First-principles data

compound & space group & method & G0W0 band narrowing at the Fermi level (r2SCAN starting point) [%] & occupied bandwidth from G₀W₀ on top of r²SCAN [eV] & Fermi-level renormalisation factor Z from single-shot GW on r²SCAN \\
\hline
Zr$_4$ScTe$_8$ & R$\bar{3}$m & G0W0 from r2SCAN & -2 & 6.25 & 0.666 \\